First-principles data

r²SCAN run on Gd2Cu2Cd (P4/mbm, #127) finished: mean Bader charge (Gd) = 1.41 e, mean Bader charge (Cu) = -1.06 e, mean Bader charge (Cd) = -0.70 e
r²SCAN run on ScTiNi4Ga2 (P-6m2, #187) finished: mean Bader charge (Sc) = 1.60 e, mean Bader charge (Ti) = 1.47 e, mean Bader charge (Ni) = -0.78 e, mean Bader charge (Ga) = 0.03 e
r2SCAN+rVV10 run on Ba4Bi2N (I4/mmm, #139) finished: mean Bader charge (Ba) = 1.27 e, mean Bader charge (Bi) = -1.77 e, mean Bader charge (N) = -1.55 e
r²SCAN run on Sr2NiCu6Zn (C2/m, #12) finished: mean Bader charge (Sr) = 1.38 e, mean Bader charge (Ni) = -0.45 e, mean Bader charge (Cu) = -0.36 e, mean Bader charge (Zn) = -0.14 e
r2SCAN+rVV10 run on C2H6Te2 (C2/c, #15) finished: mean Bader charge (C) = -0.36 e, mean Bader charge (H) = 0.05 e, mean Bader charge (Te) = 0.21 e
r²SCAN run on Sr8Ca2Mg (C2/m, #12) finished: mean Bader charge (Sr) = 0.51 e, mean Bader charge (Ca) = -0.76 e, mean Bader charge (Mg) = -1.88 e
r2SCAN+U run on V2(PO4)3 (P-1, #2) finished: mean Bader charge (V) = 2.44 e, mean Bader charge (P) = 3.91 e, mean Bader charge (O) = -1.38 e
r²SCAN run on MoNi4Pd (F-43m, #216) finished: mean Bader charge (Mo) = 0.95 e, mean Bader charge (Ni) = -0.14 e, mean Bader charge (Pd) = -0.38 e
r²SCAN run on Y2Rh4In3 (Cmce) finished: mean Bader charge (Y) = 1.69 e, mean Bader charge (Rh) = -1.04 e, mean Bader charge (In) = 0.26 e
r²SCAN run on LaMnSi2 (Cmcm, #63) finished: mean Bader charge (La) = 1.44 e, mean Bader charge (Mn) = 0.37 e, mean Bader charge (Si) = -0.91 e
r²SCAN run on Sc2CuAl (P4/mmm, #123) finished: mean Bader charge (Sc) = 1.41 e, mean Bader charge (Cu) = -1.49 e, mean Bader charge (Al) = -1.33 e
r2SCAN+rVV10 run on Ba2CuAg3Sb4 (P-4m2, #115) finished: mean Bader charge (Ba) = 1.31 e, mean Bader charge (Cu) = 0.00 e, mean Bader charge (Ag) = -0.27 e, mean Bader charge (Sb) = -0.45 e
r²SCAN run on La3FeSiS7 (P63) finished: mean Bader charge (La) = 1.92 e, mean Bader charge (Fe) = 0.78 e, mean Bader charge (Si) = 2.71 e, mean Bader charge (S) = -1.32 e
r²SCAN run on In3Ga11 (Immm, #71) finished: mean Bader charge (In) = 0.31 e, mean Bader charge (Ga) = -0.08 e
r2SCAN+U run on ZnScVO4 (C2/m, #12) finished: mean Bader charge (Zn) = 1.34 e, mean Bader charge (Sc) = 2.07 e, mean Bader charge (V) = 1.93 e, mean Bader charge (O) = -1.33 e
r2SCAN+rVV10 run on Ba2SnTeS5 (Cmc21) finished: mean Bader charge (Ba) = 1.51 e, mean Bader charge (Sn) = 1.32 e, mean Bader charge (Te) = 0.76 e, mean Bader charge (S) = -1.02 e
r²SCAN run on Y3ZnGa3Sn2 (P-62m) finished: mean Bader charge (Y) = 1.55 e, mean Bader charge (Zn) = -0.50 e, mean Bader charge (Ga) = -0.46 e, mean Bader charge (Sn) = -1.38 e
r²SCAN run on Ba2SrRe2N6 (C2/m, #12) finished: mean Bader charge (Ba) = 1.54 e, mean Bader charge (Sr) = 1.59 e, mean Bader charge (Re) = 1.71 e, mean Bader charge (N) = -1.35 e
r²SCAN run on Ca2Ni3GaSi4 (P-4m2, #115) finished: mean Bader charge (Ca) = 1.36 e, mean Bader charge (Ni) = -0.73 e, mean Bader charge (Ga) = 0.05 e, mean Bader charge (Si) = -0.14 e
r²SCAN run on Ta5VW2 (I4/mmm, #139) finished: mean Bader charge (Ta) = 0.23 e, mean Bader charge (V) = 0.47 e, mean Bader charge (W) = -0.81 e
r²SCAN run on Y2Ir2Sn (Immm, #71) finished: mean Bader charge (Y) = 1.72 e, mean Bader charge (Ir) = -1.65 e, mean Bader charge (Sn) = -0.15 e
r²SCAN run on Ti3PdO (I4/mcm, #140) finished: mean Bader charge (Ti) = 1.26 e, mean Bader charge (Pd) = -2.23 e, mean Bader charge (O) = -1.55 e
r2SCAN+rVV10 run on Sr2Sc3Bi4 (P2_1/c, #14) finished: mean Bader charge (Sr) = 1.33 e, mean Bader charge (Sc) = 1.45 e, mean Bader charge (Bi) = -1.76 e
r2SCAN+rVV10 run on Fr2Se3 (Cmc2_1, #36) finished: mean Bader charge (Fr) = 0.78 e, mean Bader charge (Se) = -0.52 e